## dimolybdenum carbide (Mo₂C) (space group #60)
DFT-r2SCAN results
formation energy: -0.1 eV/atom
experiment: formation enthalpy -52.3 kJ/mol (orthorhombic, 298 K)